DFT results

* NaTl2USe4 [No. 10]: r2SCAN+rVV10 electrons per atom (filled shells, Se 4p) 4.5, band centre from the valence band top (filled shells, Se 4p) -2.00 eV
* La6Ge2PTe3 [No. 12]: r2SCAN+rVV10 band centre from the Fermi level (filled shells, Te 5p) -3.40 eV
* Ag2MoI4O14 [C2/c], on the r2SCAN structure: HISS calculated least direct gap 3.90 eV
* Sc6InYN8 [R3m]: RS-DDH calculated band gap 1.00 eV
* Ta2O3(SeO3)2 [No. 14]: DFT (r2SCAN) energy above hull 0.0 meV/atom, cohesive energy 5.62 eV/atom, density 5.85 g/cm³, formation energy with spin-orbit coupling -2.031 eV/atom
* Mn4O7F [No. 5]: r2SCAN+U calculated band gap 0.00 eV
* Ta2AgCl12 [No. 2]: DFT (LDA) (remark: doubtful: the average over energy may be far from the value at the Fermi level itself, and can even change the other way) density of states within about 0.4 eV of the Fermi level 0.223 states/eV per atom
* sulvanite copper niobium sulfide [No. 215]: r2SCAN+SOC undoped Seebeck coefficient with scattering by density of states (900 K) 190 μV/K
* Ni7Ge3 [No. 12]: DFT (r2SCAN) net magnetic moment 0.00 μB per atom
* YMnTe3 [No. 11]: r2SCAN+rVV10 shear modulus 24.2 GPa, Young's modulus 62.8 GPa, Poisson ratio 0.30, density 6.21 g/cm³, hydrostatic bulk modulus 50.5 GPa, universal anisotropy index 0.21
* RbBiCr4O14 [No. 14], oxygen-site vacancy, site 4e at 0.13 0.22 0.87, in equilibrium with the phases into which the crystal would decompose: r2SCAN with HSE06 band edges (remark: further charges may be stable) formation energy with Fermi level in mid gap 0.95 eV
* Zn3Fe2In4Te12 [No. 121]: hybrid DFT (HSE06) calculated band gap 1.43 eV
* monolayer WSe2 on TaS2: r2SCAN+rVV10 unrelaxed work of separation 0.374 J/m², spacing 3.18 Å, work function of the contact 6.13 eV, change of vacuum level on adding the sheet -0.729 eV
* C16H12BrNO [No. 2]: r2SCAN+rVV10 energy above hull 201 meV/atom, cohesive energy 5.26 eV/atom, density 1.69 g/cm³
* Al2GeSe [No. 122], at 4 GPa: DD-RSH-CAM calculated smallest direct gap 1.891 eV
* Cs2PdPt2S4 [No. 69]: r2SCAN+rVV10 mean Bader basin volume (Cs) 35.6 Å³, mean Bader basin volume (Pd) 18.6 Å³, mean Bader basin volume (Pt) 21.2 Å³, mean Bader basin volume (S) 25.7 Å³
* InTa(PO4)2(SO4) [Cc], F on O's site, site 4a at 0.49 0.4 0.68: hybrid DFT (HSE06) (remark: further charges may be stable) transition level above valence band (+1/0) 4.27 eV, transition level below conduction band (+1/0) 0.78 eV, transition level above valence band (0/-1) 4.98 eV, transition level below conduction band (0/-1) 0.06 eV
* MgZnNi4O8 [C2/m]: r2SCAN+U bulk modulus 155 GPa
* alpha-aluminum(III) oxide [No. 167], fluorine-carbon pair (F_O–C_Al): hybrid DFT (HSE06) (remark: C_Al–F_O can rearrange into a lower defect) binding energy (positive if they attract) (C_Al(+2) + F_O(+1) → C_Al–F_O(+3)) 0.19 eV, binding energy (positive if they attract) (C_Al(+1) + F_O(+1) → C_Al–F_O(+2)) 0.56 eV, binding energy (positive if they attract) (C_Al(0) + F_O(+1) → C_Al–F_O(+1)) 0.93 eV, binding energy (positive if they attract) (C_Al(-1) + F_O(+1) → C_Al–F_O(0)) 1.23 eV
* CsCuVCl6 [No. 5]: r2SCAN+U+rVV10 volume 29.1 Å³ per atom
* Ag/GaP(001) interface: r2SCAN with HSE06 band edges (remark: this method failed a lab check: a barrier's change between two contacts on one III–V crystal; this method failed a lab check: a barrier's change between two nitrides or other such compounds on Si or Ge) electron barrier 1.43 eV, hole barrier 0.808 eV [experiment: Ag on GaP: Schottky barrier for electrons 1.2 eV (300 K, n-type; average where reported values spread)]
* ZnAlON [No. 26]: DFT (r2SCAN) electronic permittivity by r2SCAN 4.17
* Im-3m Mo(111)/P63/mmc BN(0001) interface, lattice match 2: r2SCAN+rVV10 (remark: this method failed a lab check: work of separation) work of separation 0.511 J/m²
* monoclinic RbCN [Cc]: PET-OMat-S (machine-learned potential) volume 27.3 Å³ per atom
* HfTi3Si4 [No. 47], -3% uniaxial strain along [100], other dimensions held: DFT (PBEsol) energy relative to the unstrained cell 10.03 meV/atom, uniaxial stress, positive in tension -7.056 GPa
* Sr2CuCl6 [No. 14], at 300 K: r2SCAN+rVV10 lattice thermal conductivity (a) 1.0 W/(m K), lattice thermal conductivity (b) 0.94 W/(m K), lattice thermal conductivity (c) 1.0 W/(m K)
* SrMg30ZnO32 [P4/mmm]: DFT (r2SCAN) electron density of states mass 0.36 m_e, effective density of conduction states at 300 K 5.5e+18 per cm³, distance to the next conduction band 2.39 eV, hole mass 1.9 m_e, hole density of states mass 5.8 m_e, effective density of valence states at 300 K 3.5e+20 per cm³
* C4H8N2O2Se [No. 2], at 3 GPa: HSE06+D3 calculated smallest direct gap 3.305 eV, hole mass (harmonic mean over directions) 2.717 m_e
* La3Rh2Ga4 [No. 12]: DFT (r2SCAN) electrons per atom (filled shells, Ga 4s) 1.2, band centre from the Fermi level (filled shells, Ga 4s) -6.42 eV, electrons per atom (filled shells, Ga 4p) 2.0, band centre from the Fermi level (filled shells, Ga 4p) -2.21 eV
* VSeS [P-3m1], 4 + 4 superlattice: rev-vdW-DF2 net magnetic moment 0.18 μB per atom
* La5FeRe3O16 [P-1]: r2SCAN+U field gradient Vzz (Fe) 16.0 ×10²¹ V/m², field gradient's asymmetry (Fe) 0.12
* Cs2ThAu2Te4 [No. 12]: DFT (r2SCAN) bulk modulus 19 GPa